Computed values

According to r2SCAN+U+rVV10, BaCaMn2Cl8 [#147] has an electron density of states mass of 3.9 m_e, an effective density of conduction states at 300 K of 1.9e+20 per cm³, a distance to the next conduction band of its spin of 0.13 eV, a hole mass of 19 m_e, a hole density of states mass of 16 m_e and an effective density of valence states at 300 K of 1.6e+21 per cm³.

At the r2SCAN+U level, Cs2GaCrF6 [#225] shows an electron density of states mass of 20 m_e, an effective density of conduction states at 300 K of 2.2e+21 per cm³, a distance to the next conduction band of its spin of 0.00 eV, a hole density of states mass of 47 m_e, an effective density of valence states at 300 K of 8.2e+21 per cm³ and a distance to the next valence band of its spin of 0.00 eV.